Q: What does r²SCAN give for interstitial oxygen (O_i) in rhombohedral NaSr3SbO6 (R-3c)?
A: The Eb of one added O atom is -0.92 eV, the ΔV on adding one O atom is 12.1 Å3 and the change in total magnetic moment of the cell on adding one O atom is 0.00 Bohr magnetons.